[PW91] Fe3Ni2 (Immm): magnetic moment = 8.96 μB per formula unit
[r2SCAN] WMn2FeB4 (Pm): net magnetic moment per f.u. = 7.64 Bohr magnetons
[PBEsol] RaSeO4 (I41/a): magnetic moment = 0.00 μB per formula unit
[r2SCAN+D4] ZrNbTe4 (C2/m) (remark: the magnetic order is undecided): total magnetic moment = 0.34 μB per formula unit